formula	functional	magnitude of the barrier strain [%]
AlGa2InAs4 on Ga3InAs4 at +0.4% strain, cation first	DFT (PBEsol)	0.335